Hf2Au (space group I4/mmm), +0.8% biaxial strain in the (001) plane
functional: PBEsol
strain normal to the (001) plane: -1.073 %

antifluorite Li2Te (space group Fm-3m), at 4.5 GPa
functional: HSE06
computed band gap: 3.19 eV

tetragonal Cd2HgI6 (space group I-42m)
functional: r2SCAN
density: 3.86 g/cm³
energy above competing phases: 21 meV/atom
cohesive energy: 1.71 eV/atom

WS2, isolated sheet, two layers, turned 180°, S over a hollow
functional: PBE+D3(BJ)
binding energy of the two layers: 0.488 J/m²

rhombohedral Sc2ZnSeS3 (space group R-3m)
functional: r²SCAN+D3
volume: 21.0 Å³ per atom

Ti2SnS3Se3, sheet
functional: PBE
computed band gap: 0.00 eV

hexagonal close-packed Re, -1.5% biaxial strain in the (10-10) plane
functional: PET-MAD-S 1.6 (machine-learned potential)
energy relative to the unstrained cell: 10.27 meV/atom
mean in-plane stress, positive in tension: -7.463 GPa

zinc-blende GaAs (space group F-43m), -3% biaxial strain in the (001) plane
functional: GFN1-xTB (tight binding)
energy relative to the unstrained cell: 12.12 meV/atom
mean in-plane stress, positive in tension: -2.817 GPa

rhombohedral RuCoLa2O6 (space group R-3)
functional: r²SCAN+U
largest atomic moment: 2.56 μB
magnetisation: 0.00 T
lead of parallel spins over the best other order: -13 meV per magnetic atom

tetragonal ordered LaCoGe0.5Si0.5 (space group P4/nmm), no spin
functional: r2SCAN
density: 6.74 g/cm³
cohesive energy: 4.89 eV/atom
states at Fermi level: 0.699 per eV per atom

tetragonal ordered Hf0.5Zr0.5N (space group P4/mmm)
functional: PET-OMAD-S (machine-learned potential)
bulk modulus: 255 GPa

tetragonal Cu2Se (space group P43212)
functional: r²SCAN+rVV10
computed least direct gap: 0.23 eV
experimental value: Cu2Se (fluorite, Fm-3m): band gap = 1.2 eV (300 K, direct, uncertain)

monoclinic SrAs3 (space group C2/m)
functional: r2SCAN
computed band gap: 0.00 eV

triclinic NbSc4K3O10 (space group P1)
functional: r²SCAN+rVV10
density: 3.40 g/cm³
cohesive energy: 6.26 eV/atom

tetragonal Ba5O8 (space group I4/mmm)
functional: r2SCAN
net magnetic moment: 0.00 μB per atom

cubic Laves phase Al2Lu (space group Fd-3m)
functional: PBE
density of states within about 0.2 eV of the Fermi level: 0.589 states/eV per atom

tetragonal ordered Hf0.5Zr0.5Se2 (space group I-4m2), -3% uniaxial strain along [001]
functional: PBE
volume: 26.4 Å³ per atom

orthorhombic TiNF (space group Pmmn)
functional: HSE06
computed least direct gap: 1.71 eV

monoclinic CdTlI3 (space group Cc)
functional: r2SCAN
volume: 42.2 Å³ per atom

tetragonal ordered KMnSb0.5P0.5 (space group P4mm)
functional: r2SCAN
mean electron effective mass: 0.99 electron masses

monoclinic Al4Zn2Cu2Te9 (space group C2)
functional: r²SCAN+rVV10
density: 5.18 g/cm³
energy above competing phases: 9 meV/atom
cohesive energy: 3.36 eV/atom

hexagonal LaBN2 (space group P-6)
functional: r2SCAN
static dielectric constant: 20.4

orthorhombic OsSc3C4 (space group Immm)
functional: PBEsol
net magnetic moment: 0.00 μB per atom

NbBO4 (space group I41/a)
functional: r2SCAN
net magnetic moment: 0.00 μB per atom